Calculated properties

DFT (r2SCAN) predicts that NbV2P (Cmcm) has a unit cell volume of 223.8 Å³ and a number of formula units Z of 4.